First-principles data

At the r2SCAN + SOC level, Li3LaBi2 [P-3m1] (remark: The undoped crystal's own electrons and holes change the coefficient by 10 μV/K or more up to 10¹⁹ per cm³ at 300 K, up to 10²⁰ at 600 K and up to 10²⁰ at 900 K, and the second set's often at heavier doping and lower temperature too. Those values, of which some even have their sign reversed, hang on the overlap, and on giving electrons and holes the same relaxation time. r2SCAN can close a real gap. HSE06 gives these bands no gap) shows a ratio of electrical conductivity to relaxation time at 300 K without doping of 2.1 ×10¹⁸ per Ω m s, a ratio of electrical conductivity to relaxation time at 600 K without doping of 5.5 ×10¹⁸ per Ω m s and a ratio of electrical conductivity to relaxation time at 900 K without doping of 10 ×10¹⁸ per Ω m s.
At the r2SCAN + SOC level, CaY2Te4 [P2/m] (remark: The undoped crystal's own electrons and holes change the coefficient by 10 μV/K or more up to 10¹⁹ per cm³ at 900 K, and the second set's often at heavier doping and lower temperature too. Those values hang on the gap, and on giving electrons and holes the same relaxation time. r2SCAN usually makes a gap too narrow. HSE06 gives these bands a gap of 0.90 eV) shows an electrical conductivity per relaxation time σ/τ of the undoped material in its most conductive direction at 300 K of 9.2e-06 ×10¹⁸ per Ω m s, an electrical conductivity per relaxation time σ/τ of the undoped material in its most conductive direction at 600 K of 0.012 ×10¹⁸ per Ω m s, an electrical conductivity per relaxation time σ/τ of the undoped material in its most conductive direction at 900 K of 0.18 ×10¹⁸ per Ω m s, an undoped conductivity-to-relaxation-time ratio in the second most conductive principal direction at 300 K of 7.6e-06 ×10¹⁸ per Ω m s, an undoped conductivity-to-relaxation-time ratio in the second most conductive principal direction at 600 K of 0.0097 ×10¹⁸ per Ω m s and an undoped conductivity-to-relaxation-time ratio in the second most conductive principal direction at 900 K of 0.14 ×10¹⁸ per Ω m s.
At the HSE06 + SOC level, CuTe2Br [P2_1/c] shows an electrical conductivity per relaxation time σ/τ of the undoped material in its most conductive direction at 600 K of 5.7e-05 ×10¹⁸ per Ω m s, an electrical conductivity per relaxation time σ/τ of the undoped material in its most conductive direction at 900 K of 0.0056 ×10¹⁸ per Ω m s, an undoped conductivity-to-relaxation-time ratio in the second most conductive principal direction at 600 K of 5e-05 ×10¹⁸ per Ω m s, an undoped conductivity-to-relaxation-time ratio in the second most conductive principal direction at 900 K of 0.0054 ×10¹⁸ per Ω m s, a lowest principal conductivity over scattering time at 600 K without doping of 2e-05 ×10¹⁸ per Ω m s and a lowest principal conductivity over scattering time at 900 K without doping of 0.0021 ×10¹⁸ per Ω m s.
At the r2SCAN + SOC level, CoGeS [P2_1/c] (remark: The undoped crystal's own electrons and holes change the coefficient by 10 μV/K or more up to 10¹⁸ per cm³ at 300 K, up to 10²⁰ at 600 K and up to 10²⁰ at 900 K, and the second set's often at heavier doping and lower temperature too. Those values hang on the gap, and on giving electrons and holes the same relaxation time. r2SCAN usually makes a gap too narrow. HSE06 gives these bands a gap of 0.39 eV) shows a lowest principal conductivity over scattering time at 300 K without doping of 0.062 ×10¹⁸ per Ω m s, a lowest principal conductivity over scattering time at 600 K without doping of 1.5 ×10¹⁸ per Ω m s and a lowest principal conductivity over scattering time at 900 K without doping of 5.1 ×10¹⁸ per Ω m s.
At the HSE06 + SOC level, BaSe2 (barium diselenide) [C2/c] shows an electrical conductivity per relaxation time σ/τ of the undoped material in its most conductive direction at 900 K of 0.0047 ×10¹⁸ per Ω m s and an undoped conductivity-to-relaxation-time ratio in the second most conductive principal direction at 900 K of 0.0013 ×10¹⁸ per Ω m s.
According to HSE06 + SOC, Sr2CaBN3 [P4/mmm] has an intrinsic electrical conductivity in the a direction divided by the relaxation time at 900 K of 0.00020 ×10¹⁸ per Ω m s and an intrinsic σ/τ along c at 900 K of 0.00023 ×10¹⁸ per Ω m s.
According to r2SCAN + SOC, AgInSe2 (silver indium selenide) [Pna2_1] (remark: The undoped crystal's own electrons and holes change the coefficient by 10 μV/K or more up to 10¹⁸ per cm³ at 600 K and up to 10¹⁹ at 900 K, and the second set's often at heavier doping and lower temperature too. Those values, of which some even have their sign reversed, hang on the gap, and on giving electrons and holes the same relaxation time. r2SCAN usually makes a gap too narrow. HSE06 gives these bands a gap of 0.99 eV) has a ratio of electrical conductivity to relaxation time at 300 K without doping of 0.00011 ×10¹⁸ per Ω m s, a ratio of electrical conductivity to relaxation time at 600 K without doping of 0.034 ×10¹⁸ per Ω m s and a ratio of electrical conductivity to relaxation time at 900 K without doping of 0.30 ×10¹⁸ per Ω m s.
According to r2SCAN + SOC, covellite CuS [P63/mmc] (remark: The undoped crystal's own electrons and holes change the coefficient by 10 μV/K or more up to 10²¹ per cm³ at 300 K, up to 10²¹ at 600 K and up to 10²¹ at 900 K, and the second set's often at heavier doping and lower temperature too. Those values hang on the overlap, and on giving electrons and holes the same relaxation time. r2SCAN can close a real gap. HSE06 gives these bands no gap) has an intrinsic electrical conductivity in the a direction divided by the relaxation time at 300 K of 330 ×10¹⁸ per Ω m s, an intrinsic electrical conductivity in the a direction divided by the relaxation time at 600 K of 330 ×10¹⁸ per Ω m s, an intrinsic electrical conductivity in the a direction divided by the relaxation time at 900 K of 330 ×10¹⁸ per Ω m s, an intrinsic σ/τ along c at 300 K of 40 ×10¹⁸ per Ω m s, an intrinsic σ/τ along c at 600 K of 40 ×10¹⁸ per Ω m s and an intrinsic σ/τ along c at 900 K of 41 ×10¹⁸ per Ω m s.
According to r2SCAN + SOC, Ag2SnTe2S [Cmc2_1] (remark: The undoped crystal's own electrons and holes change the coefficient by 10 μV/K or more up to 10¹⁹ per cm³ at 300 K, up to 10²⁰ at 600 K and up to 10²⁰ at 900 K, and the second set's often at heavier doping and lower temperature too. Those values, of which some even have their sign reversed, hang on the gap, and on giving electrons and holes the same relaxation time. r2SCAN usually makes a gap too narrow. HSE06 gives these bands a gap of 0.52 eV) has an intrinsic electrical conductivity in the a direction divided by the relaxation time at 300 K of 0.060 ×10¹⁸ per Ω m s, an intrinsic electrical conductivity in the a direction divided by the relaxation time at 600 K of 0.52 ×10¹⁸ per Ω m s, an intrinsic electrical conductivity in the a direction divided by the relaxation time at 900 K of 1.2 ×10¹⁸ per Ω m s, an undoped electrical conductivity over relaxation time along the b axis at 300 K of 0.10 ×10¹⁸ per Ω m s, an undoped electrical conductivity over relaxation time along the b axis at 600 K of 0.83 ×10¹⁸ per Ω m s and an undoped electrical conductivity over relaxation time along the b axis at 900 K of 1.9 ×10¹⁸ per Ω m s.
According to HSE06 + SOC, SnSiP3 [Pnma] has an intrinsic σ/τ along c at 300 K of 160 ×10¹⁸ per Ω m s, an intrinsic σ/τ along c at 600 K of 160 ×10¹⁸ per Ω m s and an intrinsic σ/τ along c at 900 K of 160 ×10¹⁸ per Ω m s.
According to r2SCAN + SOC, ScInTe3 [Cmc21] (remark: The undoped crystal's own electrons and holes change the coefficient by 10 μV/K or more up to 10¹⁸ per cm³ at 600 K and up to 10¹⁹ at 900 K, and the second set's often at heavier doping and lower temperature too. Those values hang on the gap, and on giving electrons and holes the same relaxation time. r2SCAN usually makes a gap too narrow. HSE06 gives these bands a gap of 0.86 eV) has an intrinsic σ/τ along c at 300 K of 0.00021 ×10¹⁸ per Ω m s, an intrinsic σ/τ along c at 600 K of 0.071 ×10¹⁸ per Ω m s and an intrinsic σ/τ along c at 900 K of 0.63 ×10¹⁸ per Ω m s.
According to r2SCAN + SOC, CaZn2As2 [P-3m1] (remark: The undoped crystal's own electrons and holes change the coefficient by 10 μV/K or more up to 10¹⁸ per cm³ at 900 K, and the second set's often at heavier doping and lower temperature too. Those values hang on the gap, and on giving electrons and holes the same relaxation time. r2SCAN usually makes a gap too narrow. HSE06 gives these bands a gap of 1.18 eV) has an intrinsic electrical conductivity in the a direction divided by the relaxation time at 600 K of 0.0031 ×10¹⁸ per Ω m s, an intrinsic electrical conductivity in the a direction divided by the relaxation time at 900 K of 0.082 ×10¹⁸ per Ω m s, an intrinsic σ/τ along c at 600 K of 0.00076 ×10¹⁸ per Ω m s and an intrinsic σ/τ along c at 900 K of 0.023 ×10¹⁸ per Ω m s.
According to HSE06 + SOC, Ba2YGaTe5 [Cmc21] has a ratio of electrical conductivity to relaxation time at 600 K without doping of 0.0012 ×10¹⁸ per Ω m s and a ratio of electrical conductivity to relaxation time at 900 K without doping of 0.032 ×10¹⁸ per Ω m s.
At the HSE06 + SOC level, Ba2SrIn2As4 [C2/m] shows a ratio of electrical conductivity to relaxation time at 600 K without doping of 0.0060 ×10¹⁸ per Ω m s and a ratio of electrical conductivity to relaxation time at 900 K without doping of 0.12 ×10¹⁸ per Ω m s.
At the HSE06 + SOC level, CaZnGe [P63/mmc] shows a ratio of electrical conductivity to relaxation time at 300 K without doping of 12 ×10¹⁸ per Ω m s, a ratio of electrical conductivity to relaxation time at 600 K without doping of 18 ×10¹⁸ per Ω m s and a ratio of electrical conductivity to relaxation time at 900 K without doping of 25 ×10¹⁸ per Ω m s.
According to HSE06 + SOC, Sn2P2Se6 [P21/c] has an electrical conductivity per relaxation time σ/τ of the undoped material in its most conductive direction at 900 K of 0.00076 ×10¹⁸ per Ω m s, an undoped conductivity-to-relaxation-time ratio in the second most conductive principal direction at 900 K of 0.00021 ×10¹⁸ per Ω m s and a lowest principal conductivity over scattering time at 900 K without doping of 0.00020 ×10¹⁸ per Ω m s.
According to r2SCAN + SOC, Zn3In2S6 [P3m1] (remark: The undoped crystal's own electrons and holes change the coefficient by 10 μV/K or more up to 10¹⁹ per cm³ at 600 K and up to 10¹⁹ at 900 K, and the second set's often at heavier doping and lower temperature too. Those values, of which some even have their sign reversed, hang on the gap, and on giving electrons and holes the same relaxation time. r2SCAN usually makes a gap too narrow. HSE06 gives these bands a gap of 0.74 eV) has a ratio of electrical conductivity to relaxation time at 300 K without doping of 0.0032 ×10¹⁸ per Ω m s, a ratio of electrical conductivity to relaxation time at 600 K without doping of 0.16 ×10¹⁸ per Ω m s and a ratio of electrical conductivity to relaxation time at 900 K without doping of 0.70 ×10¹⁸ per Ω m s.
At the r2SCAN + SOC level, BaSb [P-62m] (remark: The undoped crystal's own electrons and holes change the coefficient by 10 μV/K or more up to 10¹⁹ per cm³ at 600 K and up to 10²⁰ at 900 K, and the second set's often at heavier doping and lower temperature too. Those values, of which some even have their sign reversed, hang on the gap, and on giving electrons and holes the same relaxation time. r2SCAN usually makes a gap too narrow. HSE06 gives these bands a gap of 0.50 eV) shows a ratio of electrical conductivity to relaxation time at 300 K without doping of 0.0077 ×10¹⁸ per Ω m s, a ratio of electrical conductivity to relaxation time at 600 K without doping of 0.36 ×10¹⁸ per Ω m s and a ratio of electrical conductivity to relaxation time at 900 K without doping of 1.8 ×10¹⁸ per Ω m s.
At the HSE06 + SOC level, Cu3PO4 (copper(I) phosphate) [I-42m] shows a ratio of electrical conductivity to relaxation time at 900 K without doping of 0.0061 ×10¹⁸ per Ω m s.
At the HSE06 + SOC level, C9H9Br2CuN2 [C2/m] (remark: The electrons are so heavy that they may hop rather than move in bands, which the calculation assumes) shows a ratio of electrical conductivity to relaxation time at 600 K without doping of 5.3e-05 ×10¹⁸ per Ω m s and a ratio of electrical conductivity to relaxation time at 900 K without doping of 0.0033 ×10¹⁸ per Ω m s.
At the HSE06 + SOC level, CaAu2GeSe4 [I222] shows an intrinsic electrical conductivity in the a direction divided by the relaxation time at 900 K of 0.00029 ×10¹⁸ per Ω m s, an undoped electrical conductivity over relaxation time along the b axis at 900 K of 0.00047 ×10¹⁸ per Ω m s and an intrinsic σ/τ along c at 900 K of 0.00034 ×10¹⁸ per Ω m s.
At the r2SCAN + SOC level, HfS2 [P63/mmc] (remark: The undoped crystal's own electrons and holes change the coefficient by 10 μV/K or more up to 10¹⁸ per cm³ at 900 K, and the second set's often at heavier doping and lower temperature too. Those values hang on the gap, and on giving electrons and holes the same relaxation time. r2SCAN usually makes a gap too narrow. HSE06 gives these bands a gap of 1.82 eV) shows an intrinsic electrical conductivity in the a direction divided by the relaxation time at 900 K of 0.0056 ×10¹⁸ per Ω m s and an intrinsic σ/τ along c at 900 K of 0.0049 ×10¹⁸ per Ω m s.
At the HSE06 + SOC level, Sb4SiTe7 [P-3m1] shows a ratio of electrical conductivity to relaxation time at 600 K without doping of 0.76 ×10¹⁸ per Ω m s.
According to HSE06 + SOC, PdBr2 (palladium bromide) [C2/c] has a ratio of electrical conductivity to relaxation time at 900 K without doping of 0.00010 ×10¹⁸ per Ω m s.